Fe3Ni2 (space group R-3m) was studied in DFT-PBEsol, where its volume of the conventional unit cell (hexagonal axes) equals 164.9 Å³ and its number of formula units Z equals 3. BaSr4Al9 (space group R-3m) was studied in DFT-PBE, where its unit-cell volume (hexagonal axes, 42 atoms) equals 1087 Å³. ordered Zn0.25Hg0.75S (space group P63mc) was studied in DFT-r2SCAN, where its volume of the unit cell equals 389.1 Å³ and its number of atoms in the cell equals 16. Ti2TaWCo8 (space group P3m1) was studied in EAM (force field), where its conventional cell volume equals 155.8 Å³ and its number of formula units Z equals 1. Within HSEsol, RbAg2SbS4 (space group P3221) is found to have a unit cell volume of 625.4 Å³ and a number of formula units Z of 3. Within r2SCANh, SrScAgTe3 (space group Cmcm) is found to have a unit-cell volume of 704.2 Å³, a number of atoms in the cell of 24 and a volume per atom of 29.34 Å³. Within revPBE, Cu2TlSe2 (space group I4/mmm) is found to have a cell volume V of 233.4 Å³, a number of formula units Z of 2 and a volume per atom of 23.34 Å³. Au3Ag (space group Cmmm) was studied in DFT-HSE06, where its cell volume equals 140.4 Å³, its number of formula units Z equals 2 and its volume per atom equals 17.55 Å³. Within GFN1-xTB (tight binding), ordered InAs0.8Sb0.2 (space group Cm) is found to have a volume of the conventional unit cell (20 atoms) of 586.1 Å³. Within DFT-r2SCAN, GaAl3N4 (space group P-43m) is found to have a conventional cell volume (8 atoms) of 85.26 Å³ and a volume per atom of 10.66 Å³. Within HISS, La2Fe2AlSiC (space group Cm) is found to have a volume of the conventional unit cell (Z = 2) of 252.0 Å³. Ta5V3N6 (space group C2/m) was studied in r2SCAN+SOC, where its volume of the conventional unit cell (28 atoms) equals 304.9 Å³. Within SevenNet-0+D3(BJ) (machine-learned potential), SiAs2O7 (space group P63/m) is found to have a conventional cell volume (20 atoms) of 261.7 Å³. Within DFT-r2SCAN, Ag3SF (space group R3) is found to have a unit cell volume (hexagonal axes, Z = 3) of 289.3 Å³. Within DFT-r2SCAN, CsRbMgSe2 (space group P-4m2) is found to have a conventional cell volume (5 atoms) of 177.4 Å³. Within DFT-PBEsol, CdInPSe (space group R3m) is found to have a conventional cell volume (hexagonal axes) of 319.8 Å³, a number of formula units Z of 3 and a volume per atom of 26.65 Å³. Within r2SCAN+rVV10, CdC6O4N2H2 (space group P21/c) is found to have a unit cell volume of 641.4 Å³ and a number of formula units Z of 4. Within r2SCAN+SOC, ScLaPt2Al2 (space group P-3m1) is found to have a cell volume of 121.2 Å³ and a number of formula units Z of 1. Within DFT-HSE06, Au7Si (space group Fm-3m) is found to have a unit cell volume (Z = 4) of 554.4 Å³. Within LC-ωPBE, In2Sc3N5 (space group C2/m) is found to have a unit cell volume of 231.4 Å³ and a number of formula units Z of 2. BaMg2S3 (space group P-3m1) was studied in DFT (LDA), where its unit cell volume (6 atoms) equals 126.2 Å³ and its volume per atom equals 21.04 Å³. Li5Co2F12 (space group P312) was studied in r2SCAN+U, where its volume of the conventional unit cell (Z = 1) equals 180.1 Å³. TiNi6Ge (space group P4/mmm) was studied in DFT-r2SCAN, where its unit cell volume equals 89.60 Å³ and its number of formula units Z equals 1. AlSe (space group C2/m) was studied in r2SCAN+D3(BJ), where its unit cell volume equals 209.6 Å³ and its number of atoms in the cell equals 8.